Calculated properties

r2SCAN meta-GGA predicts that Zr5Ga3 (P63/mcm) has a magnetic moment of 1.2 μB per formula unit.
r2SCAN+rVV10 gives BaMgHgP (P4/nmm, tetragonal) a magnetic moment of 0.00 μB per formula unit.
r2SCAN meta-GGA predicts that delta-Ni₂Al₃ (P3̄m1, trigonal) has a magnetic moment of 0.00 μB per formula unit.
r2SCAN meta-GGA predicts that Co₆VO₈ (R3̄m, rhombohedral) (remark: another spin order may be lower) has a magnetic moment of 1.01 μB per formula unit.
r2SCAN meta-GGA predicts that CaMg₉Fe₂ (P6/mmm, hexagonal) (remark: another spin order may be lower) has a magnetic moment of 4.30 μB per formula unit.
revTPSS predicts that Cs₃CrO₈ (I4̄2m, tetragonal) (remark: another spin order may be lower) has a magnetic moment of 1.00 μB per formula unit.
DFT (PBEsol) predicts that antiperovskite ZnCo₃C (remark: other calculations of this phase find no net moment) has a magnetic moment of 0.99 μB per formula unit.
r2SCAN meta-GGA predicts that Hf₂Fe₃Si (P6₃/mmc, hexagonal) has a magnetic moment of 4.43 μB per formula unit.
r2SCAN meta-GGA predicts that Co₃Pd₂Cu₄H₅ (I4/mmm, tetragonal) has a magnetic moment of 0.00 μB per formula unit.
r2SCAN meta-GGA predicts that Hf3InGaB3 (P321) has a magnetic moment of 0.00 μB per formula unit.
r2SCAN meta-GGA gives Co₃AlSi₅ (C2/c, monoclinic) a magnetic moment of 0.00 μB per formula unit.
r2SCAN+U predicts that K2VF5·H2O (C2/c) has a magnetic moment of 2.00 μB per formula unit.